{"formula": "YBi(PO₄)₂", "sg": "I4̄m2, tetragonal", "case": "Zr on the Y site", "xc": "r²SCAN with HSE06 band edges", "(+1/0) donor level above the valence band [eV]": 4.47, "(+1/0) donor level below the conduction band [eV]": 1.77}
{"formula": "Cs4Mg2Pb2As3P", "sg": "Fmm2", "case": "on the lattice of Cs4Mg2Cd2As3P", "xc": "DFT-PBEsol", "minimum optical phonon frequency ω_min at the Γ point (imaginary modes negative) [1/cm]": -73.42}
{"formula": "NbP₆O₁₂", "sg": "R3̄, rhombohedral", "case": "+2.4% (0001) biaxial strain, out-of-plane dimension fixed", "xc": "rev-vdW-DF2", "density of states within about 0.4 eV of the Fermi energy [states/eV per atom]": 0.286, "strain energy per atom [meV atom⁻¹]": 1.070, "avg. in-plane stress (+ = tension) [GPa]": 0.763}
{"formula": "Mg₂NiP₂ (magnesium nickel phosphide)", "sg": "P2₁/m, monoclinic", "xc": "r²SCAN+rVV10", "ΔH_f [eV per atom]": -0.5}
{"formula": "CdHg2ZnS4", "sg": "Cm", "case": "-0.5% uniaxial strain along [100]", "xc": "DFT-PBEsol", "volume per atom [A^3/atom]": 23}
{"formula": "Bi₃B₆O₁₄", "sg": "P1, triclinic", "xc": "hybrid DFT (HSE06)", "highest O on-site moment magnitude within atom-centered spheres [Bohr magnetons]": 0.20}
{"formula": "Rb₂LaUSe₄ (rubidium lanthanum uranium selenide)", "sg": "P2/m, monoclinic", "xc": "r²SCAN+rVV10", "Rb 4p orbital occupancy per atom": 6.0, "band center ε_4p − E_VBM of occupied Rb states [eV]": -12.21, "La 5d orbital occupancy per atom": 1.8, "La 4f orbital occupancy per atom": 0.2, "band center ε_4f − E_VBM of occupied La states [eV]": -2.67, "U 6d orbital occupancy per atom": 1.9}
{"formula": "intermetallic Mg₂Sn₂Bi", "sg": "P2₁/m, monoclinic", "xc": "r²SCAN+rVV10", "electric field gradient (EFG) V_zz at bismuth nuclei [×10²¹ V/m²]": 18.6, "quadrupole asymmetry parameter for bismuth": 0.63, "magnitude of C_Q(Bi) [MHz]": 189, "position of the highest-frequency peak in the bismuth NQR spectrum [MHz]": 30.5}
{"formula": "intermetallic Mn₃Ga₂Al₂", "case": "thin (100)-oriented layer, approximately 8 Å thick, indexed in the ordered unit cell, with Sn on the outermost Al sites", "xc": "DFT-PBEsol", "work function φ [eV]": 4.5}
{"formula": "chromium(III) fluoride (CrF₃)", "sg": "R3̄c, rhombohedral", "xc": "PBE+U", "ΔH_f [eV per atom]": -3.1, "lab value": "formation enthalpy -1159 kJ/mol (hexagonal, 298 K)"}
{"formula": "delafossite silver gallium oxide", "sg": "R3̄m, rhombohedral", "case": "Ga 2p3/2 core level", "xc": "hybrid DFT (HSE06)", "core-electron binding energy (CEBE) measured from the VB top [eV]": 1112.71}
{"formula": "tungsten carbide/cadmium selenide (101̄0) metal-semiconductor junction", "xc": "r²SCAN with HSE06 band edges", "remark": "this method failed a lab check: a barrier's change between two contacts on one III–V crystal; this method failed a lab check: a barrier's change between two nitrides or other such compounds on Si or Ge", "Schottky barrier height for electrons [eV]": -0.183, "Schottky barrier height for holes [eV]": 1.60}
{"formula": "Td-MoTe₂–monolayer germanium monosulfide interface", "xc": "r²SCAN+rVV10", "work of adhesion W_adh for rigid separation [J/m²]": 0.311, "interlayer distance [Å]": 3.178, "contact work function [eV]": 4.787, "E_vac(with sheet) − E_vac(without sheet) [eV]": 0.049}
{"formula": "intermetallic Sr₂PtAl", "sg": "R3m, rhombohedral", "xc": "r²SCAN+rVV10", "⟨V_Bader⟩(Sr) [Å³]": 36.8, "⟨V_Bader⟩(Pt) [Å³]": 44.5, "⟨V_Bader⟩(Al) [Å³]": 16.1}
{"formula": "CaBiO₂I", "sg": "Cmcm, orthorhombic", "xc": "DFT (r2SCAN)", "elastic modulus c44 [GPa]": 14.3, "elastic modulus c55 [GPa]": 28.0, "elastic modulus c66 [GPa]": 9.2}
{"formula": "Sc₄Al₄O₁₁ (scandium aluminum oxide)", "sg": "P1, triclinic", "case": "temperature: 300, grain: 20, mass of: Sc, mass: 88.9", "xc": "Boltzmann equation in r²SCAN, with Sc's mass set to 88.9", "mean phonon thermal conductivity κ_ph for 20 nm grains at 300 K from the Boltzmann transport equation with r2SCAN force constants and an altered mass for one atomic species [W/mK]": 2.99}
{"formula": "VMnB4", "sg": "P6/mmm", "xc": "DFT (r2SCAN)", "worst-axis resistivity scaling figure of merit ρ_0 × λ [×10⁻¹⁶ Ω m²]": 12.2, "transport spin polarisation [%]": -41}
{"formula": "Sr₃OsO₆ (strontium osmium oxide)", "sg": "P1̄, triclinic", "xc": "DFT (r2SCAN)", "Os 5d orbital occupancy per atom": 5.0, "E_F-referenced center of mass of the occupied Os 5d partial DOS [eV]": -5.26, "O 2p orbital occupancy per atom": 5.1, "E_F-referenced center of mass of the occupied O 2p partial DOS [eV]": -3.26}
{"formula": "Na₂PdC₂ (sodium palladium carbide)", "sg": "P3̄m1, trigonal", "xc": "DFT (r2SCAN)", "B/G": 2.32, "P-wave velocity V_P [km/s]": 4.88, "shear wave velocity [km/s]": 2.55, "Debye velocity [km/s]": 2.86, "θ_D [K]": 325, "minimum lattice thermal conductivity [W/mK]": 0.81}
{"formula": "CsLiFeCrV₂O₉", "sg": "P2₁/m, monoclinic", "xc": "DFT (r2SCAN)", "shear elastic modulus [GPa]": 19, "Young modulus [GPa]": 50}
{"formula": "Bi₂In₄S₉ (bismuth indium sulfide)", "sg": "P3̄c1, trigonal", "case": "F on the S site, 12g site at (0.03, 0.38, 0.92), under growth conditions most favorable to the defect", "xc": "r²SCAN with HSE06 band edges", "remark": "further charges may be stable", "ΔH_f (E_F = E_VBM + E_g/2) [eV]": 0.08}
{"formula": "lithium niobate-type zinc metagermanate", "case": "B on the Ge site, 1 of 8 replaced", "xc": "DFT-PBEsol", "net magnetic moment of the simulation cell (spin only) [Bohr magnetons]": 1, "max. atomic spin moment m_s [Bohr magnetons]": 0.120}
{"formula": "Ru2NiAl3", "sg": "P-3m1", "case": "+4.5% biaxial strain in the (0001) plane", "xc": "DFT (r2SCAN)", "remark": "without LO-TO splitting", "maximum zone-center phonon frequency (no LO-TO splitting) [1/cm]": 381}
{"formula": "intermetallic Ca₄YIn₅", "sg": "P4/mmm, tetragonal", "xc": "DFT (r2SCAN)", "bare plasma frequency ω_pl [eV]": 4.95, "rms Fermi velocity ⟨v_F²⟩^(1/2) [×10⁵ m/s]": 7.86, "figure of merit ρ_0λ [×10⁻¹⁶ Ω m²]": 16.7, "minimum unscreened plasma frequency [eV]": 4.43, "highest plasma frequency ω_p in any direction [eV]": 5.19, "ρλ product along the best axis [×10⁻¹⁶ Ω m²]": 15.3}